Simulation summary

1. Nb-Cu-Pt compound Nb₁₆CuPt (space group Cmmm): r2SCAN+SOC density of states within about 0.4 eV of the Fermi energy 0.943 states/eV per atom
2. Sn₂ZrTiS₄Se₄ (space group C2/m): rVV10 density of states within about 0.4 eV of the Fermi energy 0.323 states/eV per atom
3. MgYAgAu (space group I4/mmm): LDA density of states within about 0.4 eV of the Fermi energy 0.552 states/eV per atom, GH 36.11 GPa, polycrystalline Young's modulus (Hill) 96.30 GPa, frequency of the highest optical mode at Γ in the computed cell 247.7 1/cm, νH 0.334, polycrystalline longitudinal sound velocity 4.012 km/s
4. calcium lanthanum selenide CaLa₃Se₄ (space group Pm-3m): r2SCAN+D3(BJ)-ATM density of states within about 0.4 eV of the Fermi energy 0.514 states/eV per atom
5. Sr-Pt-Cu-Ga compound SrPtCuGa₂ (space group P4/nmm), Zn_Ga center (5-fold site), 25% Zn doping: rSCAN density of states within about 0.4 eV of the Fermi energy 0.426 states/eV per atom
6. Ca-Mg-Y compound CaMg₆Y (space group P-6m2), neutral Va_Mg center (site 2 of 2), 48-atom supercell: PBEsol density of states within about 0.4 eV of the Fermi energy 0.717 states/eV per atom
7. V₂Pt₂Se₇Te (space group P3m1), opposite spins on successive (10-10) layers: vdW-DF2 density of states within about 0.4 eV of the Fermi energy 0.535 states/eV per atom, highest spin magnetic moment among all atomic sites 1.348 μB
8. Hf-V-Pd compound Hf₂VPd₉ (space group P4/mmm), neutral Pd_Hf center, 24-atom supercell: HSE06 density of states within about 0.4 eV of the Fermi energy 0.333 states/eV per atom, degree of spin polarisation around EF 10.46 %, total magnetic moment per cell 3.027 μB, highest spin magnetic moment among all atomic sites 1.863 μB
9. Pt₃TeSSe₄ (space group P3), neutral Te_Se center (site 2 of 2), 27-atom supercell: r2SCAN+rVV10 density of states within about 0.4 eV of the Fermi energy 0.239 states/eV per atom
10. Hf₂W₂C₃Si (space group P6₃/mmc): PBEsol density of states within about 0.4 eV of the Fermi energy 0.351 states/eV per atom, GH 148.9 GPa, polycrystalline Young's modulus (Hill) 372.1 GPa, elastic constant C11 429.9 GPa, elastic constant C12 152.3 GPa, elastic constant C13 168.3 GPa
11. Zr4W4Al3Ga (space group Amm2): HSE12+SOC density of states within about 0.4 eV of the Fermi energy 0.357 states/eV per atom
12. Mg-Zn-Ga compound Mg₆ZnGa (space group C2/m), neutral Bᵢ center, 32-atom supercell: HSE06 density of states within about 0.4 eV of the Fermi energy 0.321 states/eV per atom
13. FeCoSi (space group Pnma), -1.2% biaxial strain in the (010) plane: HISS density of states within about 0.4 eV of the Fermi energy 0.196 states/eV per atom, degree of spin polarisation around EF 5.95 %, highest spin magnetic moment among all atomic sites 2.737 μB
14. Sc2Ni3Sn2 (space group R3m): GAM density of states within about 0.4 eV of the Fermi energy 0.679 states/eV per atom
15. Pd-Au-Ag compound Pd₂Au₅Ag (space group Pbam), Cd_Ag center, sublattice concentration 1/4: HSE06 density of states within about 0.4 eV of the Fermi energy 0.231 states/eV per atom
16. Mo-Ga compound MoGa₂ (space group P6₂22): r2SCAN density of states within about 0.4 eV of the Fermi energy 0.381 states/eV per atom